formula; symmetry; theory; remark; magnetic moment [μB/formula unit]
AlAuMg; No. 62; DFT (PBE); -; 0.00
InGaAsP; R3m; r2SCAN meta-GGA; -; 0.00
Fe2Se3O9; No. 176; LAK; in its own antiferromagnetic order; 0.00
Ga2AgNaO4; No. 7; HSE06 hybrid DFT; -; 0.00